Computed values

Q: What does r²SCAN+rVV10 give for orthorhombic Sc2TeSe2 (Immm)?
A: The energy above the hull (EAH) is 33 meV atom⁻¹, the atomization energy per atom is 5.03 eV per atom, the density is 4.70 g/cc and the formation energy with SOC is -1.761 eV per atom.

Q: What does r²SCAN give for orthorhombic CuNd2KS4 (Cmcm) (remark: 4f levels left out)?
A: The energy above the hull (EAH) is 0.0 meV atom⁻¹ and the density is 4.37 g/cc.

Task: estimate the r²SCAN+rVV10 result for monoclinic AcPm2Rb3Te6 (C2/m) (remark: 4f levels left out).
Answer: energy above the hull (EAH) 6 meV atom⁻¹ and density 5.34 g/cc

Q: What does r²SCAN+rVV10 give for monoclinic AmCsPS4 (P21/m)?
A: The energy above the hull (EAH) is 25 meV atom⁻¹, the atomization energy per atom is 4.06 eV per atom, the density is 4.78 g/cc and the formation energy with SOC is -1.287 eV per atom.

Task: estimate the r²SCAN+rVV10 result for tetragonal GaAgCl4 (I-4).
Answer: energy above the hull (EAH) 17 meV atom⁻¹, atomization energy per atom 3.07 eV per atom and density 3.31 g/cc

Q: What does r²SCAN give for orthorhombic Nb2SrO4 (Pbcm)?
A: The energy above the hull (EAH) is 0.0 meV atom⁻¹, the atomization energy per atom is 6.61 eV per atom and the density is 5.97 g/cc.

Task: estimate the r²SCAN+rVV10 result for beta-oxalic acid (C2H2O4).
Answer: energy above the hull (EAH) 93 meV atom⁻¹, atomization energy per atom 5.02 eV per atom and density 2.09 g/cc

Q: What does r²SCAN+rVV10 give for hexagonal YFrPo2 (P63/mmc)?
A: The energy above the hull (EAH) is 0.0 meV atom⁻¹, the density is 7.17 g/cc and the formation energy with SOC is -1.265 eV per atom.